| Crystal | Space group | Case | Method | Remark | Result |
|---|---|---|---|---|---|
| bixbyite indium(III) oxide | - | tin-on-indium substitution complexed with a fluorine interstitial (Sn$_{\mathrm{In}}$–F$_{\mathrm{i}}$) | DFT-HSE06 | - | net spin moment (charge 0) 0 μB |
| CsLuP$_2$Se$_7$ | C2, monoclinic | - | DFT-HSE06 | - | calculated least direct gap 2.20 eV; calculated band gap with spin-orbit coupling 2.19 eV |
| film of cubic C(100) on MoN(10$\bar{1}$0) | - | - | r²SCAN+rVV10 | an idealized interface; this method failed its lab check | inverse interface capacitance with relaxed ions -1.2 m²/F; added equivalent oxide thickness with relaxed ions -0.4 Å |
| ZrAsS | Immm, orthorhombic | (011)-oriented surface | r²SCAN+rVV10 | - | surface energy 0.81 J/m² |
| C$_6$H$_3$Cl$_2$NO$_2$ | P2$_1$/m, monoclinic | at 2 GPa | r²SCAN+D3(BJ) | without LO-TO splitting | top optical phonon 3239 cm⁻¹ |
| NaCl-type cadmium selenide | - | (110) biaxial strain, ε = +1.2% | DFT-HSE06 | - | lowest optical phonon at the zone centre (negative if imaginary) 59.98 cm⁻¹ |
| Mg$_4$Rh$_2$PtAu | R$\bar{3}$m, rhombohedral | - | DFT-r2SCAN | - | states at Fermi level with spin-orbit coupling 0.14 per eV per atom |
| SrPtAl$_4$ | Pmma, orthorhombic | (001)-oriented surface | DFT-r2SCAN | - | surface energy 0.83 J/m² |
| Pb2AsI | R-3m | - | PET-OMAD-S (machine-learned potential) | - | lowest optical phonon at the zone centre (negative if imaginary) 45.98 cm⁻¹ |
| TlSrFeCl5 | C2/c | - | r²SCAN+U+rVV10 | - | electron density of states mass 13 m_e; effective density of conduction states at 300 K 1.2e+21 per cm³; distance to the next conduction band of its spin 0.00 eV; distance to the conduction bottom of the other spin 0.99 eV; hole mass 5.8 m_e; hole density of states mass 2.9 m_e |
| C$_{14}$H$_{22}$CoN$_4$O$_{10}$ | P$\bar{1}$, triclinic | - | r²SCAN+rVV10 | - | energy above hull 321 meV/atom; cohesive energy 4.52 eV/atom; density 1.74 g/cm³ |
| MnTaSe$_4$ | C2/m, monoclinic | - | r²SCAN+rVV10 | - | nearest neighbours (Mn–Se) 2.54 Å; nearest neighbours (Ta–Se) 2.55 Å |